Computed values

monoclinic Ga7AsN8 (Cm, #8) by TASK => computed difference between the minimum direct gap and the fundamental gap with the TASK functional 0.08 eV
cubic ordered Mg0.75Zn0.25Se (P-43m, #215) by TASK => computed difference between the minimum direct gap and the fundamental gap with the TASK functional 0.00 eV
tetragonal Sn2ZnCaAs4 (I-4, #82) by TASK => computed difference between the minimum direct gap and the fundamental gap with the TASK functional 0.00 eV
orthorhombic TaO5As (Cmc21, #36) by TASK => computed difference between the minimum direct gap and the fundamental gap with the TASK functional 0.00 eV
tetragonal WSc2O6 (P42/mnm, #136) by TASK => computed difference between the minimum direct gap and the fundamental gap with the TASK functional 0.00 eV
orthorhombic VCa3N3 (Cmcm, #63) by TASK => computed difference between the minimum direct gap and the fundamental gap with the TASK functional 0.12 eV
Cu2CdSiSe4 (Pmn21) by TASK => computed difference between the minimum direct gap and the fundamental gap with the TASK functional 0.00 eV